DFT results

r2SCAN predicts that tetragonal Zr5Pd4Zn (P4/mmm, No. 123) has a permittivity at 633 nm (ε1) of -9.1 and a permittivity at 633 nm (ε2) of 13.
r2SCAN gives orthorhombic MgAg8Sn2 (Immm, No. 71) a permittivity at 633 nm (ε1) of -19 and a permittivity at 633 nm (ε2) of 10.
r2SCAN gives Y2Ir2ZnAl (Ibam) a permittivity at 633 nm (ε1) of -6.0 and a permittivity at 633 nm (ε2) of 21.
r2SCAN gives TaSb2 (C2/m) a permittivity at 633 nm (ε1) of 18 and a permittivity at 633 nm (ε2) of 19.